{"compound": "rutile tin dioxide", "space_group": "#136", "system": "Nb–vacancy complex (Nb_Sn–V_Sn)", "method": "HSE06", "remark": "Nb_Sn–v_Sn(+1) can rearrange into a lower defect; the host may rearrange around Nb_Sn–v_Sn(+1); Nb_Sn–v_Sn can rearrange into a lower defect; v_Sn(0) can rearrange into a lower defect; the host may rearrange around v_Sn(0); v_Sn can rearrange into a lower defect", "pair binding energy for EF at the VBM (positive = bound) [eV]": 1.65}
{"compound": "ordered Hf0.5Zr0.5O2", "space_group": "#7", "system": "Ga–La complex (Ga_Hf–La_Zr), an ordered alloy", "method": "HSE06", "pair binding energy for Ga_Hf (q = -1) + La_Zr (q = -1) -> (Ga_Hf–La_Zr) (q = -2) (positive = bound) [eV]": 0.06}
{"compound": "magnesium oxide", "system": "F–Na complex (F_O–Na_Mg)", "method": "HSE06", "pair binding energy for EF at the VBM (positive = bound) [eV]": 0.49, "pair binding energy for EF at midgap (positive = bound) [eV]": 0.78, "pair binding energy for EF at the CBM (positive = bound) [eV]": 0.78, "pair binding energy for neutral pair from neutral constituents (positive = bound) [eV]": 7.04}
{"compound": "o-hafnium oxide", "space_group": "#29", "system": "Mg–Ti complex (Mg_Hf–Ti_Hf)", "method": "r2SCAN", "remark": "the host may rearrange around Mg_Hf–Ti_Hf(+1); a lower state of Mg_Hf–Ti_Hf(+1) may be missing; the host may rearrange around Mg_Hf(+1)", "pair binding energy for Mg_Hf (q = +1) + Ti_Hf (q = 0) -> (Mg_Hf–Ti_Hf) (q = +1) (positive = bound) [eV]": 0.86}
{"compound": "h-boron nitride", "space_group": "#194", "system": "Mg–vacancy complex (Mg_B–V_B)", "method": "PBE0", "remark": "Mg_B–v_B(0) can rearrange into a lower defect; Mg_B–v_B(0) has rearranged away from the named sites; Mg_B–v_B can rearrange into a lower defect; v_B can rearrange into a lower defect", "pair binding energy for Mg_B (q = 0) + V_B (q = 0) -> (Mg_B–V_B) (q = 0) (positive = bound) [eV]": 3.37}
{"compound": "aluminum nitride", "system": "C–Zn complex (C_N–Zn_Al)", "method": "r2SCAN", "pair binding energy for C_N (q = 0) + Zn_Al (q = 0) -> (C_N–Zn_Al) (q = 0) (positive = bound) [eV]": 1.03, "pair binding energy for C_N (q = 0) + Zn_Al (q = -1) -> (C_N–Zn_Al) (q = -1) (positive = bound) [eV]": 0.58, "pair binding energy for C_N (q = -1) + Zn_Al (q = -1) -> (C_N–Zn_Al) (q = -2) (positive = bound) [eV]": -0.68}
{"compound": "zinc-blende GaSb", "space_group": "F-43m", "system": "Ga on Sb's site next to Ga on Sb's site", "method": "HSE06", "pair binding energy for EF at midgap (positive = bound) [eV]": -0.13, "pair binding energy for EF at the CBM (positive = bound) [eV]": -0.76}
{"compound": "germanium", "system": "Al–C complex (Al_Ge–C_Ge)", "method": "HSE06", "pair binding energy for Al_Ge (q = -1) + C_Ge (q = 0) -> (Al_Ge–C_Ge) (q = -1) (positive = bound) [eV]": 0.64}
{"compound": "cubic indium oxide", "system": "C–H complex (C_O–H_i)", "method": "HSE06", "pair binding energy for C_O (q = +2) + H_i (q = +1) + 2 e⁻ -> (C_O–H_i) (q = +1) (positive = bound) [eV]": 0.75, "pair binding energy for C_O (q = +2) + H_i (q = +1) + 4 e⁻ -> (C_O–H_i) (q = -1) (positive = bound) [eV]": 1.03}
{"compound": "quartz (silica)", "space_group": "#154", "system": "Zr–vacancy complex (Zr_Si–V_O)", "method": "HSE06", "remark": "Zr_Si–v_O(+2) may not be converged", "pair binding energy for EF at the VBM (positive = bound) [eV]": 1.74}
{"compound": "IGZO", "space_group": "#10", "system": "Li–vacancy complex (Li_Zn–V_O), an ordered alloy", "method": "HSE06", "pair binding energy for Li_Zn (q = -1) + V_O (q = +2) -> (Li_Zn–V_O) (q = +1) (positive = bound) [eV]": 0.80, "pair binding energy for Li_Zn (q = -1) + V_O (q = 0) -> (Li_Zn–V_O) (q = -1) (positive = bound) [eV]": 0.12}
{"compound": "monoclinic ZrO2", "space_group": "P21/c", "system": "Cl on O's site next to interstitial H", "method": "r2SCAN", "remark": "the host may rearrange around Cl_O(+3)", "pair binding energy for Cl_O (q = +3) + H_i (q = +1) -> (Cl_O–H_i) (q = +4) (positive = bound) [eV]": -0.24}